| Crystal | Symmetry | System | Functional | Theoretical direct band gap [eV] | experimental value |
|---|---|---|---|---|---|
| GaB₂NAs₂ | P3m1 | under 3 GPa pressure | PBE0 | 1.645 | - |
| calcium carbodiimide (CaCN₂) | R3̄m | - | PBE0@PBE | 6.372 | - |
| NaAg3TiSe4 | P-43m | - | WC | 1.632 | - |
| tin dibromide (SnBr₂) | C2/m | - | sX-LDA | 2.456 | SnBr2 (Pnma): band gap = 3.4 eV |